Crystal, Symmetry, Functional, Mean on-site interatomic force constant (IFC) for Cr [N/m], Mean on-site interatomic force constant (IFC) for Nb [N/m], Mean on-site interatomic force constant (IFC) for S [N/m]
CrNb2S6, "C2/m, No. 12", r2SCAN+rVV10, 176, 156, 149